Computed values

crystal & space group & functional & result \\
\hline
cubic Ge1 Si7 & P-43m & GFN1-xTB (tight binding) & unit-cell volume (8 atoms) 178.3 Å³ \\
LiAg2NbS4 & P-42m & DFT (PBEsol) & unit-cell volume 209.7 Å³; number of formula units Z 1; volume per atom 26.22 Å³ \\
tetragonal lanthanum copper oxyselenide & P4/nmm & DFT (r2SCAN) & volume of the unit cell 145.1 Å³; number of atoms in the cell 8 \\
trigonal Ag1 Cl6 Rb1 Te1 & P312 & r2SCAN+rVV10 & cell volume 285.1 Å³; number of atoms in the cell 9; volume per atom 31.68 Å³ \\